According to DFT-HSE06, Al incorporated on the Si sublattice in clinopyroxene CaMgSi2O6 has a transition level above valence band (0/-1) of 1.41 eV and a transition level below conduction band (0/-1) of 5.60 eV.
According to PBEsol+DMFT at 600 K with a fixed double counting, Fe2CoCu (P4/mmm) (double counting: fixed, bands: pbesol, kelvin: 600) has a magnetic ions' share of the states at the poorer edge of the gap by DMFT, taken as 0 if there is no gap or a wide band sets it of 0.00 % and a mean lasting moment of the Fe atoms by DMFT of 2.31 μB.
According to DFT-r2SCAN, NiPt5Cu6 (Immm) has a net moment of 0.09 μB per atom.
At the DFT-r2SCAN level, Ag2AlBS4 (102) (I-4) (outermost layer S, subsurface Ag2AlBS, from the bulk band edges) shows a surface ionization energy of 6.09 eV.
According to DFT-r2SCAN, Ca3Ir2Zn9 (Immm) has a states at the Fermi level of 0.43 per eV per atom.
According to BLYP, KYSe2 (R3m) has a theoretical smallest direct gap of 2.822 eV.
At the r2SCAN + spin-orbit coupling level, lithium niobite (LiNbO2) shows a undoped conductivity over relaxation time (900 K) of 0.00015 ×10¹⁸ per Ω m s.
According to DFT (LDA), LiMgGaO3 (Imm2) (on the lattice of LiMgInO3) has a theoretical smallest direct gap of 2.413 eV.